{"formula": "tetragonal LaOCl (001)/fcc Ni (110) interface", "xc": "r2SCAN+rVV10", "remark": "this method missed its lab check", "film k-value (static, out-of-plane)": 10.5}